DFT results

Q: What does r2SCAN+rVV10 give for CsYMgI<sub>6</sub> (space group P312)?
A: The magnitude of C<sub>Q</sub>(I) is 278 MHz and the highest ν<sub>NQR</sub>(I) is 82.3 MHz.

Q: What does r²SCAN give for HfPdPtCu (space group I-4m2)?
A: The magnitude of C<sub>Q</sub>(Pd) is 73.1 MHz, the highest ν<sub>NQR</sub>(Pd) is 21.9 MHz, the main component V<sub>zz</sub> of the EFG tensor at Cu is -4.54 ×10²¹ V/m², the EFG asymmetry parameter η at the Cu site is 0.00, the magnitude of C<sub>Q</sub>(Cu) is 24.2 MHz and the highest ν<sub>NQR</sub>(Cu) is 12.1 MHz.

Task: estimate the r2SCAN+rVV10 result for C6H11AlCl2O (space group P-1, #2).
Answer: magnitude of C<sub>Q</sub>(O) 7.90 MHz and highest ν<sub>NQR</sub>(O) 2.19 MHz

Task: estimate the r2SCAN+U result for CoCrO<sub>4</sub>·H<sub>2</sub>O (space group C2/c).
Answer: magnitude of C<sub>Q</sub>(Cr) 5.04 MHz, highest ν<sub>NQR</sub>(Cr) 2.67 MHz, main component V<sub>zz</sub> of the EFG tensor at H 3.25 ×10²¹ V/m², EFG asymmetry parameter η at the H site 0.09, magnitude of C<sub>Q</sub>(H) 0.225 MHz and highest ν<sub>NQR</sub>(H) 0.173 MHz

Task: estimate the r2SCAN+rVV10 result for C<sub>12</sub>H<sub>10</sub>ClIN<sub>2</sub> (space group P-1).
Answer: magnitude of C<sub>Q</sub>(Cl) 68.1 MHz and highest ν<sub>NQR</sub>(Cl) 34.1 MHz

Q: What does r²SCAN give for LiCa2InO4 (space group P2/m)?
A: The magnitude of C<sub>Q</sub>(In) is 222 MHz and the highest ν<sub>NQR</sub>(In) is 36.8 MHz.

Task: estimate the r2SCAN+rVV10 result for Rb<sub>2</sub>NaNbSe<sub>4</sub> (space group Fddd).
Answer: magnitude of C<sub>Q</sub>(Na) 2.71 MHz, highest ν<sub>NQR</sub>(Na) 1.36 MHz, main component V<sub>zz</sub> of the EFG tensor at Nb -2.06 ×10²¹ V/m², EFG asymmetry parameter η at the Nb site 0.39, magnitude of C<sub>Q</sub>(Nb) 15.9 MHz and highest ν<sub>NQR</sub>(Nb) 2.62 MHz

Task: estimate the r²SCAN result for BaSr<sub>2</sub>Mg<sub>2</sub>Ga<sub>2</sub> (space group R-3m).
Answer: magnitude of C<sub>Q</sub>(Sr) 25.2 MHz, highest ν<sub>NQR</sub>(Sr) 4.20 MHz, main component V<sub>zz</sub> of the EFG tensor at Mg 2.74 ×10²¹ V/m², EFG asymmetry parameter η at the Mg site 0.00, magnitude of C<sub>Q</sub>(Mg) 13.2 MHz and highest ν<sub>NQR</sub>(Mg) 3.95 MHz

Task: estimate the r2SCAN+rVV10 result for C5H5BrCuIN2 (space group P21/c).
Answer: magnitude of C<sub>Q</sub>(I) 373 MHz, highest ν<sub>NQR</sub>(I) 103 MHz, main component V<sub>zz</sub> of the EFG tensor at Br 76.3 ×10²¹ V/m², EFG asymmetry parameter η at the Br site 0.05, magnitude of C<sub>Q</sub>(Br) 570 MHz and highest ν<sub>NQR</sub>(Br) 285 MHz

Task: estimate the r2SCAN+U result for Na2NiV2O4F6·2H2O (space group P21/c).
Answer: magnitude of C<sub>Q</sub>(Ni) 9.32 MHz, highest ν<sub>NQR</sub>(Ni) 4.82 MHz, main component V<sub>zz</sub> of the EFG tensor at V -6.45 ×10²¹ V/m², EFG asymmetry parameter η at the V site 0.47, magnitude of C<sub>Q</sub>(V) 8.11 MHz and highest ν<sub>NQR</sub>(V) 1.70 MHz

Task: estimate the r²SCAN result for CuNiGeS<sub>4</sub> (space group Imma).
Answer: magnitude of C<sub>Q</sub>(Ni) 3.33 MHz, highest ν<sub>NQR</sub>(Ni) 1.85 MHz, main component V<sub>zz</sub> of the EFG tensor at Ge -4.31 ×10²¹ V/m², EFG asymmetry parameter η at the Ge site 0.17, magnitude of C<sub>Q</sub>(Ge) 20.4 MHz and highest ν<sub>NQR</sub>(Ge) 3.40 MHz

Task: estimate the r²SCAN result for LaAu<sub>9</sub>In<sub>2</sub> (space group R-3m).
Answer: magnitude of C<sub>Q</sub>(In) 33.0 MHz and highest ν<sub>NQR</sub>(In) 5.49 MHz

Task: estimate the r2SCAN+rVV10 result for C<sub>22</sub>H<sub>16</sub>CoN<sub>14</sub>S<sub>2</sub> (space group P-1).
Answer: magnitude of C<sub>Q</sub>(S) 36.0 MHz and highest ν<sub>NQR</sub>(S) 18.0 MHz

Task: estimate the r2SCAN+rVV10 result for C<sub>10</sub>H<sub>6</sub>O<sub>4</sub>N<sub>4</sub> (space group Fmmm).
Answer: magnitude of C<sub>Q</sub>(N) 4.36 MHz and highest ν<sub>NQR</sub>(N) 4.21 MHz

Task: estimate the r²SCAN result for ZrCu2P2 (space group P-3m1).
Answer: magnitude of C<sub>Q</sub>(Cu) 4.88 MHz, highest ν<sub>NQR</sub>(Cu) 2.44 MHz, main component V<sub>zz</sub> of the EFG tensor at P 0.72 ×10²¹ V/m² and EFG asymmetry parameter η at the P site 0.00

Task: estimate the r2SCAN+rVV10 result for BaGa2Se2S2 (space group Cccm).
Answer: magnitude of C<sub>Q</sub>(Ga) 9.18 MHz, highest ν<sub>NQR</sub>(Ga) 5.06 MHz, main component V<sub>zz</sub> of the EFG tensor at Se -21.7 ×10²¹ V/m², EFG asymmetry parameter η at the Se site 0.50, main component V<sub>zz</sub> of the EFG tensor at S -9.45 ×10²¹ V/m² and EFG asymmetry parameter η at the S site 0.44

Q: What does r2SCAN+rVV10 give for BaSrBiAt (space group R3m)?
A: The magnitude of C<sub>Q</sub>(Sr) is 24.8 MHz, the highest ν<sub>NQR</sub>(Sr) is 4.14 MHz, the main component V<sub>zz</sub> of the EFG tensor at Bi is 11.4 ×10²¹ V/m², the EFG asymmetry parameter η at the Bi site is 0.00, the magnitude of C<sub>Q</sub>(Bi) is 116 MHz and the highest ν<sub>NQR</sub>(Bi) is 19.3 MHz.

Task: estimate the r²SCAN result for CaZnGa (space group Pnma).
Answer: magnitude of C<sub>Q</sub>(Zn) 11.5 MHz, highest ν<sub>NQR</sub>(Zn) 3.42 MHz, main component V<sub>zz</sub> of the EFG tensor at Ga 6.38 ×10²¹ V/m², EFG asymmetry parameter η at the Ga site 0.04, magnitude of C<sub>Q</sub>(Ga) 26.4 MHz and highest ν<sub>NQR</sub>(Ga) 13.2 MHz

Task: estimate the r2SCAN+rVV10 result for K<sub>2</sub>HfCl<sub>6</sub> (space group P2<sub>1</sub>/c).
Answer: magnitude of C<sub>Q</sub>(Hf) 128 MHz and highest ν<sub>NQR</sub>(Hf) 26.7 MHz

Q: What does r²SCAN give for HfTiB<sub>3</sub> (space group Cmcm)?
A: The magnitude of C<sub>Q</sub>(Ti) is 14.1 MHz and the highest ν<sub>NQR</sub>(Ti) is 2.88 MHz.

Q: What does r2SCAN+rVV10 give for SrGaBi (space group Pnma)?
A: The magnitude of C<sub>Q</sub>(Ga) is 25.5 MHz, the highest ν<sub>NQR</sub>(Ga) is 13.6 MHz, the main component V<sub>zz</sub> of the EFG tensor at Bi is 65.3 ×10²¹ V/m², the EFG asymmetry parameter η at the Bi site is 0.31, the magnitude of C<sub>Q</sub>(Bi) is 666 MHz and the highest ν<sub>NQR</sub>(Bi) is 110 MHz.

Task: estimate the r²SCAN result for CsNaN<sub>4</sub> (space group I4<sub>1</sub>/amd).
Answer: magnitude of C<sub>Q</sub>(Na) 2.68 MHz, highest ν<sub>NQR</sub>(Na) 1.34 MHz, main component V<sub>zz</sub> of the EFG tensor at N -5.08 ×10²¹ V/m², EFG asymmetry parameter η at the N site 0.20, magnitude of C<sub>Q</sub>(N) 2.51 MHz and highest ν<sub>NQR</sub>(N) 2.01 MHz

Task: estimate the r2SCAN+rVV10 result for C17H11NO (space group P-1).
Answer: magnitude of C<sub>Q</sub>(N) 3.87 MHz and highest ν<sub>NQR</sub>(N) 3.12 MHz

Task: estimate the r2SCAN+U result for MgSnVCl<sub>6</sub> (space group P-31c).
Answer: magnitude of C<sub>Q</sub>(Cl) 16.6 MHz and highest ν<sub>NQR</sub>(Cl) 8.81 MHz

Q: What does r2SCAN+rVV10 give for CsCaPS<sub>4</sub> (space group P2<sub>1</sub>/m)?
A: The magnitude of C<sub>Q</sub>(Ca) is 1.61 MHz, the highest ν<sub>NQR</sub>(Ca) is 0.317 MHz, the main component V<sub>zz</sub> of the EFG tensor at P is -0.22 ×10²¹ V/m² and the EFG asymmetry parameter η at the P site is 0.82.

Task: estimate the r²SCAN result for La<sub>2</sub>Au<sub>4</sub>Ga<sub>3</sub>Sb (space group P-4m2).
Answer: magnitude of C<sub>Q</sub>(Sb) 141 MHz and highest ν<sub>NQR</sub>(Sb) 42.3 MHz

Q: What does r²SCAN give for SrCa<sub>6</sub>Mg<sub>2</sub> (space group C2/m)?
A: The magnitude of C<sub>Q</sub>(Mg) is 0.354 MHz and the highest ν<sub>NQR</sub>(Mg) is 0.094 MHz.

Task: estimate the r2SCAN+rVV10 result for CaIn<sub>2</sub>Sb (space group I-4m2).
Answer: magnitude of C<sub>Q</sub>(Sb) 48.1 MHz and highest ν<sub>NQR</sub>(Sb) 14.4 MHz

Q: What does r2SCAN+U give for SrVO<sub>3</sub> (space group I4/mcm)?
A: The magnitude of C<sub>Q</sub>(V) is 3.84 MHz and the highest ν<sub>NQR</sub>(V) is 0.771 MHz.

Task: estimate the r²SCAN result for V<sub>5</sub>Ga<sub>2</sub>Ge (space group I4/mcm).
Answer: magnitude of C<sub>Q</sub>(Ge) 10.3 MHz and highest ν<sub>NQR</sub>(Ge) 1.72 MHz

Task: estimate the r²SCAN result for orthorhombic CaBi<sub>2</sub>Ta<sub>2</sub>O<sub>9</sub>.
Answer: magnitude of C<sub>Q</sub>(Bi) 450 MHz, highest ν<sub>NQR</sub>(Bi) 73.6 MHz, main component V<sub>zz</sub> of the EFG tensor at Ta -12.5 ×10²¹ V/m², EFG asymmetry parameter η at the Ta site 0.73, magnitude of C<sub>Q</sub>(Ta) 959 MHz and highest ν<sub>NQR</sub>(Ta) 194 MHz

Q: What does r2SCAN+rVV10 give for Ba<sub>2</sub>InTiTe<sub>5</sub> (space group Cmc2<sub>1</sub>)?
A: The magnitude of C<sub>Q</sub>(Ti) is 37.8 MHz and the highest ν<sub>NQR</sub>(Ti) is 8.09 MHz.